DFT results

Ca₂SrTe₃ [C2/m, #12], ordered, space group C2/m | DFT-HSE06 | density: 4.460 g/cm^3 | ⟨d_NN⟩: 3.211 angstrom | lattice parameter a: 7.948 angstrom | b-axis lattice constant: 13.77 angstrom | c: 7.948 angstrom | ∠(a, c) of the conventional cell: 109.5 °
Zn₄Sb₂Te₃ [P4̄, #81] | r²SCAN+rVV10 | density: 5.53 g/cm^3 | cohesion energy: 2.54 eV atom⁻¹
ilmenite-type LiNbO3 [R-3] | DFT-r2SCAN | density: 4.41 g/cm^3 | decomposition energy (negative if stable): 31 meV per atom | cohesion energy: 6.07 eV atom⁻¹ [experiment: LiNbO3 (trigonal 3m, R3c): density = 4.64 g/cm³ (single crystal)]
amorphous Si₃₃.₉Al₆.₅O₂₃.₉N₃₅.₈ | r²SCAN+rVV10 (remark: a learned potential made the glass) | density: 2.905 g/cm^3 | Young modulus: 186.271 GPa | average cation coordination number: 4.045 | avg. bond length: 1.729 angstrom | ΔE_f: -1.772 eV atom⁻¹
AlZn₂Zr₂ [P4/mbm, #127] | DFT-r2SCAN | density: 6.24 g/cm^3 | decomposition energy (negative if stable): 41 meV per atom | cohesion energy: 3.99 eV atom⁻¹ | electronic density of states at the Fermi level N(E_F): 0.56 per eV per atom
Al₁₆Ir₇Hf₆ [Fm3̄m, #225] | DFT-r2SCAN | density: 10.3 g/cm^3
amorphous zirconium tantalum aluminum oxide (Zr₀.₆₈Ta₀.₂₂Al₀.₁O₂.₀₆) | r²SCAN+rVV10 (remark: a learned potential made the glass) | density: 6.113 g/cm^3 | Young modulus: 136.192 GPa | average cation coordination number: 6.356 | avg. bond length: 2.082 angstrom | ΔE_f: -3.472 eV atom⁻¹
Al₈Pd₄NiFe₃ [Pm3̄m, #221] | r²SCAN+rVV10 | density: 6.94 g/cm^3 | decomposition energy (negative if stable): 18 meV per atom | cohesion energy: 4.83 eV atom⁻¹ | electronic density of states at the Fermi level N(E_F): 0.30 per eV per atom
Mo₆WTi₃₀N₃₉ [P3, #143] | DFT-r2SCAN | density: 6.16 g/cm^3 | decomposition energy (negative if stable): 37 meV per atom | cohesion energy: 6.48 eV atom⁻¹ | electronic density of states at the Fermi level N(E_F): 0.35 per eV per atom
AuPd₆V [Fm3̄m, #225] | DFT-r2SCAN | density: 12.13 g/cm^3 | decomposition energy (negative if stable): 60 meV per atom | cohesion energy: 4.23 eV atom⁻¹ | electronic density of states at the Fermi level N(E_F): 0.95 per eV per atom
Ag₂NO₃F [P6̄m2, #187] | DFT-r2SCAN | density: 4.94 g/cm^3 | decomposition energy (negative if stable): 127 meV per atom | cohesion energy: 3.27 eV atom⁻¹
CrMo₃ [Pm3̄n, #223] | DFT-r2SCAN | density: 9.48 g/cm^3 | cohesion energy: 4.93 eV atom⁻¹ | electronic density of states at the Fermi level N(E_F): 0.639 per eV per atom
amorphous Cu-Ti-Fe (34 at.% Ti and 12 at.% Fe, balance Cu) | DFT-r2SCAN (remark: a learned potential made the glass) | density: 7.059 g/cm^3 | CN_avg: 12.25 | avg. bond length: 2.669 angstrom | ΔE_f: 0.022 eV atom⁻¹
amorphous Ta-La-O (cation ratio Ta:La = 84:16) | r²SCAN+rVV10 (remark: a learned potential made the glass) | density: 7.38 g/cm^3
WCu₃Se₅ [C2, #5] | r²SCAN+rVV10 | density: 6.22 g/cm^3 | decomposition energy (negative if stable): 86 meV per atom | cohesion energy: 4.06 eV atom⁻¹
GaInZrTa [P4mm, #99] | DFT-r2SCAN | density: 10.01 g/cm^3 | ⟨d_NN⟩: 2.878 angstrom | lattice parameter a: 3.004 angstrom | c: 8.400 angstrom | average distance from Ga to its 12 nearest neighbors: 2.900 angstrom
WMn₂CoO₆ [P1̄, #2] | r²SCAN+U | density: 6.40 g/cm^3 | decomposition energy (negative if stable): 45 meV per atom
ruthenium diselenide [P6₃/mmc, #194] | r²SCAN+D3(BJ) | density: 7.075 g/cm^3 | ⟨d_NN⟩: 2.487 angstrom | lattice parameter a: 3.427 angstrom | c: 11.95 angstrom | smallest separation between any ruthenium atom and another atom: 2.487 angstrom [experiment: RuSe2 (pyrite, Pa-3): density = 8.25 g/cm³]
InSbSeS2 [R3m] | r²SCAN+rVV10 | density: 5.18 g/cm^3 | decomposition energy (negative if stable): 62 meV per atom | cohesion energy: 3.32 eV atom⁻¹
Sr2CoSe4 [P21/c] | DFT-r2SCAN | density: 5.03 g/cm^3 | decomposition energy (negative if stable): 92 meV per atom | cohesion energy: 4.04 eV atom⁻¹ | electronic density of states at the Fermi level N(E_F): 0.44 per eV per atom
nickel manganite [Imma, #74] | DFT-r2SCAN | density: 5.30 g/cm^3 | decomposition energy (negative if stable): 14 meV per atom | cohesion energy: 5.04 eV atom⁻¹
BiSnPSe [R3m, #160] | DFT-r2SCAN | density: 6.79 g/cm^3 | decomposition energy (negative if stable): 40 meV per atom | cohesion energy: 3.05 eV atom⁻¹ | electronic density of states at the Fermi level N(E_F): 0.04 per eV per atom
zinc aluminum selenide [Imma, #74] | DFT-r2SCAN | density: 5.00 g/cm^3 | decomposition energy (negative if stable): 208 meV per atom | cohesion energy: 3.46 eV atom⁻¹ [experiment: ZnAl2Se4 (chalcopyrite type, I-4): density = 4.37 g/cm³]
Mn₃YLiO₈ [Cm, #8] | r²SCAN+U | density: 4.50 g/cm^3 | decomposition energy (negative if stable): 28 meV per atom